Simulation summary

At the DFT (r2SCAN) level, NaNb3S6 (P-31m) shows a volume of 20.8 Å³/atom.
According to hybrid DFT (HSE06), BiCaO$_{2}$I (#11) has a theoretical least direct gap of 4.44 eV.
According to DFT (r2SCAN), Mg$_{7}$Sr$_{2}$LiP$_{2}$ (#129) has a volume of 22.7 Å³/atom.
At the r²SCAN+rVV10 level, SnAgF$_{3}$ (#161) shows an energy of formation of -1.99 eV/atom.
At the DFT (PBE) level, InAlF4 (C2221) shows a volume of 23.8 Å³/atom.
At the DFT (r2SCAN) level, Al$_{3}$Pt$_{5}$ (#55) shows a volume of 14.5 Å³/atom.
At the DFT (r2SCAN) level, BeTi$_{6}$Ge$_{2}$ (#189) shows a density of 5.22 g/cm³ and a states at Fermi level of 0.99 per eV per atom.
At the DFT (PBEsol) level, scheelite-type strontium molybdate (#88) shows a mean electron mass of 2.34 m_e.